compound & space group & functional & heat capacity C_v at 50 K [J/(mol K)] & heat capacity C_v at 100 K [J/(mol K)] & heat capacity C_v at 200 K [J/(mol K)] & heat capacity C_v at 298 K [J/(mol K)] & heat capacity C_v at 600 K [J/(mol K)] & heat capacity C_v at 1000 K [J/(mol K)] \\
\hline
ZnHg₂S₃ & No. 36 & r2SCAN & 56.4 & 93.0 & 128.4 & 139.2 & 147.0 & 148.8 \\
Al₃Cu₂ & No. 164 & r2SCAN & 21.0 & 61.0 & 100.0 & 112.5 & 121.5 & 123.5 \\